K₂Mg₂SSe₂ (space group C2/m, monoclinic) by r2SCAN+rVV10 → average Bader volume of K 22.4 Å3, average Bader volume of Mg 6.5 Å3, average Bader volume of Se 47.9 Å3, average Bader volume of S 39.0 Å3
C₂₈H₂₈O₂P₂ (space group P1̄, triclinic) by r2SCAN+rVV10 → average Bader volume of C 11.3 Å3, average Bader volume of H 6.4 Å3, average Bader volume of P 5.0 Å3, average Bader volume of O 20.3 Å3